First-principles data

HfF4 (P42/m), at 300 K
functional: r2SCAN
50% thermal conductivity accumulation frequency: 67 cm-1
90% thermal conductivity accumulation frequency: 126 cm-1

ZnBe2Te3 (No. 9)
functional: r2SCAN
conduction-band Fröhlich electron–phonon coupling constant: 0.360
polaron binding energy for electrons: 14 meV
dimensionless Fröhlich hole–phonon coupling constant: 0.393
E_bind of the hole polaron: 15 meV
average ħω_LO: 38 meV

Ba7Ge(BO3)6 (No. 148)
functional: r2SCAN
elastic tensor component C15: 0.9 GPa

Zr3MoPd2Si3 (No. 38)
functional: r2SCAN
D_calc: 7.431 g cm⁻³
average nearest-neighbor distance ⟨d_NN⟩: 2.609 angstrom
length of lattice vector a: 3.718 angstrom
lattice constant b: 11.71 angstrom
c-axis lattice parameter: 6.848 angstrom
average nearest-neighbor distance at the 12-coordinate Pd site: 2.863 angstrom

NpIr5P2 (No. 71)
functional: r2SCAN
distance between the nearest iridium and phosphorus atoms: 2.23 angstrom
distance between the nearest neptunium and phosphorus atoms: 3.05 angstrom

Li2Ag2HgF6 (No. 12)
functional: r2SCAN
average electron effective mass: 0.53 mₑ

Ba2ZnF6 (No. 139), point defect O_F, 4c site (0, 0.5, 0)
functional: HSE06
(1+/0) level relative to the valence band maximum: 0.95 eV
(1+/0) level's depth below the conduction band minimum: 6.38 eV
(0/1−) level relative to the valence band maximum: 2.55 eV
(0/1−) level's depth below the conduction band minimum: 4.78 eV

In2TeS5 (P1), electrons
functional: HSE06 with spin–orbit coupling
Seebeck coefficient at 600 K and a carrier concentration of 1e+18 cm⁻³: -639 μV K⁻¹
Seebeck coefficient at 600 K and a carrier concentration of 1e+19 cm⁻³: -442 μV K⁻¹
Seebeck coefficient at 600 K and a carrier concentration of 1e+20 cm⁻³: -252 μV K⁻¹
Seebeck coefficient at 600 K and a carrier concentration of 1e+21 cm⁻³: -91 μV K⁻¹

Y2Pd5Ga3 (No. 36)
functional: r2SCAN
magnetic moment per atom: 0.00 μB/atom

RaO (Fm-3m)
functional: r2SCAN
B_0: 68 GPa

AgAuZn5 (P4/mmm)
functional: r2SCAN
N(E_F): 0.27 per eV per atom

ZnSnVF6 (No. 163)
functional: r2SCAN+U
magnetic moment per atom: 0.33 μB/atom

C32H30N4O10 (No. 2)
functional: HSE06
calculated band gap: 3.70 eV

YMo2Fe5Co5 (No. 2)
functional: r2SCAN
atomic volume: 13.3 A^3/atom

BiRhTiO6 (No. 149)
functional: r2SCAN
remark: metallic, and in good metals electrons carry most of the heat
bulk/shear modulus ratio: 1.47
compressional wave velocity: 5.41 km s⁻¹
shear wave velocity: 3.23 km s⁻¹
average sound speed v_avg: 3.58 km s⁻¹
θ_D: 469 K
minimum lattice thermal conductivity κ_min: 1.3 W/m·K

Ag3As11 (No. 8)
functional: HSEsol
atomic volume: 24.2 A^3/atom

K3Cu2FeCl9 (P-3m1)
functional: HSE06
largest sphere-integrated Fe moment magnitude: 4.07 Bohr magnetons
largest sphere-integrated Cu moment magnitude: 0.27 Bohr magnetons

Ge3SeTe2 (No. 156)
functional: PBEsol
remark: without LO-TO splitting
highest optical phonon frequency at Γ: 182 cm-1

MoSeTe (P63mc), sheet, 1 layer
functional: sX-LDA
calculated smallest direct gap: 1.512 eV

LiIn5Cl6 (C2/m)
functional: r2SCAN+rVV10
hole effective mass along [010]: 0.29 mₑ
hole effective mass along a direction 14° from [10−1]: 0.56 mₑ
m_h at 22° to the (001) plane normal: 1.1 mₑ

Cs2PdF4 (No. 123)
functional: r2SCAN shifted to the HSE06 gap
direct absorption onset at α = 1 μm⁻¹: 6.61 eV
calculated optical absorption onset relative to E_g: 2.53 eV
direct absorption onset at α = 10 μm⁻¹: 6.85 eV
absorption coefficient at 589 nm from direct transitions: 0.00 per μm
limiting efficiency of a 0.5-micrometre-thick solar cell based on the direct absorption spectrum: 0.0 %

Sc3InP (No. 221)
functional: r2SCAN
atomic volume: 23.3 A^3/atom

CuAlTeS(1 1 -1) surface (No. 9), outermost layer S, subsurface Al, from the bulk band edges
functional: r2SCAN
VBM depth below vacuum: 5.13 eV

Sc8P3NS4 (R-3m)
functional: r2SCAN
optical dielectric constant (real part, 633 nm): 4.2
imaginary relative permittivity (2nk) at 633 nm: 3.4

PbZn2O3 (No. 71), pressure: 5 GPa
functional: AM05
harmonic average of the effective mass of holes over crystal directions: 0.731 mₑ

HgSnS (No. 63)
functional: r2SCAN+rVV10
atomic volume: 26.2 A^3/atom

BaY2Ni4Ga2 (C2/m)
functional: r2SCAN
N(E_F): 0.68 per eV per atom

Ca2RuCoSn4 (No. 38)
functional: PBEsol
B_0: 77 GPa

FeGaB (No. 141)
functional: r2SCAN
atomic volume: 10.9 A^3/atom

CsHF (No. 12), point defect Cl_F, 1 out of 8
functional: PBEsol
avg. dopant–NN distance: 2.735 angstrom
relative change in volume per atom: 8.231 %

NaYO2 (C2/c)
functional: r2SCAN
rms vibrational amplitude of Na in the a direction at 298 K: 0.088 angstrom
Na rms displacement from equilibrium along b, ⟨u_b²⟩^(1/2), at 298 K: 0.091 angstrom
rms displacement of Na along c at 298 K: 0.138 angstrom
rms vibrational amplitude of Y in the a direction at 298 K: 0.067 angstrom
Y rms displacement from equilibrium along b, ⟨u_b²⟩^(1/2), at 298 K: 0.062 angstrom
rms displacement of Y along c at 298 K: 0.062 angstrom

MgGa2Te4 (No. 166)
functional: r2SCAN+rVV10
modulus of rigidity: 16.7 GPa
E-modulus: 42.3 GPa
Poisson coefficient: 0.26
D_calc: 5.21 g cm⁻³
bulk modulus (K): 28.3 GPa
universal elastic anisotropy (A_U): 0.77